DFT results

r2SCAN+U+rVV10 run on FeTeCl7 [P1] finished: Curie–Weiss temperature = -12 K
r2SCAN with HSE06 band edges run on monoclinic Sr2CaWO6, Sr-site La (LaSr) (remark: further charges may be stable) finished: N_unpaired (q = +1) = 0.00, N_unpaired (q = 0) = 1
r²SCAN run on YPt2In [P63/mmc] finished: bare conduction-electron plasma energy E_p = 4.78 eV, smallest principal Drude plasma energy ħω_p = 4.16 eV, ħω of the lowest plasmon = 12.33 eV, −Re(ε)/Im(ε) at a wavelength of 633 nm = 0.29, opaque-surface solar absorptance α_sol = 40 %, visible light transmission (VLT) through a 10 nm film = 34 %
r2SCAN+rVV10 run on Y3Pd [Pnma] finished: net magnetization = 0.17 μ_B/atom
r2SCAN+U+rVV10 run on Ge2VI6 [C2/m] finished: calculated monolayer band gap = 2.32 eV, calculated lowest spin-allowed direct gap of the isolated layer = 2.38 eV, calculated monolayer band gap with spin-orbit coupling = 2.26 eV
r²SCAN run on HfTiZn2In [Amm2] finished: 400–700 nm absorption cross section per volume of a sphere in water in the small-particle limit = 16 μm²/μm³, 700–1350 nm absorption cross section per volume of a sphere in water in the small-particle limit = 5.0 μm²/μm³
PET-OMat-S (machine-learned potential) run on FePt6Cu [P4/mmm] finished: formation energy = -0.18 eV/atom
r2SCAN+rVV10 run on CsPbHoCl6 [P312] finished: d_NN(Ho–Cl) = 2.63 angstrom, d_NN(Pb–Cl) = 2.88 angstrom, d_NN(Cs–Cl) = 3.43 angstrom
r²SCAN run on Al2N [Pmn21] finished: crystallographic density D_x = 3.00 g cm⁻³, energy relative to the most stable decomposition products = 48 meV per atom, cohesive energy per atom = 5.03 eV/atom, N(E_F) = 0.13 per eV per atom
r²SCAN run on indium(I) tetrafluoroborate [Pnma] finished: magnitude of C_Q(B) = 0.180 MHz, highest ν_NQR(B) = 0.093 MHz
r²SCAN run on Y5TaN6 [C2/m] finished: perceptual lightness L* = 34, redness (a*) = 29, colour coordinate b* = -28, colour coordinate C* (CIELAB) = 40
r2SCAN+D3(BJ) run on C14H4Se12 [P-1] finished: formation energy = 0.46 eV/atom
r²SCAN run on YHfF7 [P21] finished: Pugh's ratio B/G = 1.66, longitudinal sound velocity = 4.51 km/s, transverse sound velocity = 2.61 km/s, average elastic wave velocity v_m = 2.89 km/s, T_Debye = 347 K, minimum lattice thermal conductivity = 0.88 W/(m·K)
PBEsol run on HfCu2 [P6/mmm] finished: calculated VBM–CBM gap = 0.00 eV
LDA run on MgPb2S3 [Immm], (100) slab, 7.9 Å thick film finished: E_vac − E_CBM = 3.37 eV
r²SCAN run on Ba2Ta2TeO10 [Pbca], at 300 K finished: phononic part of the thermal conductivity for heat flow along the crystallographic a axis = 3.0 W/(m·K), κ_L along b = 1.5 W/(m·K), c-axis lattice thermal conductivity = 2.5 W/(m·K)
r²SCAN run on Pr23Ir7Tl4 [P63mc] (remark: 4f levels left out) finished: calculated VBM–CBM gap = 0.00 eV
HSE06 run on La7BiTa8O8N16 [Fmm2] finished: crystallographic density D_x = 9.40 g cm⁻³, energy relative to the most stable decomposition products = 87 meV per atom
r2SCAN+rVV10 run on Zr4VWN6 [C2/m] (remark: not the ground state) finished: volume per atom = 11.3 Å³/atom
BLYP run on AgCu2Ga [P4/mmm] finished: volume per atom = 15.5 Å³/atom
PBEsol run on gamma-CuI [F-43m], at 2 GPa finished: unit cell dimension a = 5.855 angstrom, crystallographic density D_x = 6.303 g cm⁻³, average nearest-neighbour interatomic distance = 2.535 angstrom, smallest first-neighbour distance of iodine = 2.535 angstrom, longest I bond length in the first coordination shell = 2.535 angstrom [experiment: CuI (F-43m) at ambient pressure: a = 6.09 Å (300 K), density = 5.63 g/cm³ (298 K)]
r2SCAN+rVV10 run on Ag4Pd4Au2Po4Te7 [R-3m] finished: crystallographic density D_x = 9.70 g cm⁻³, energy relative to the most stable decomposition products = 87 meV per atom, cohesive energy per atom = 3.24 eV/atom, N(E_F) = 0.57 per eV per atom
r²SCAN run on KH3Cl4 [R-3c] finished: distance to the convex hull = 0.0 meV per atom, cohesive energy per atom = 2.65 eV/atom, crystallographic density D_x = 1.79 g cm⁻³
r²SCAN run on Hf2CuGe2 [C2/m] finished: EFG tensor eigenvalue V_zz for Cu = -1.84 ×10²¹ V/m², η of the EFG at Cu = 0.73, magnitude of C_Q(Cu) = 9.80 MHz, highest ν_NQR(Cu) = 5.32 MHz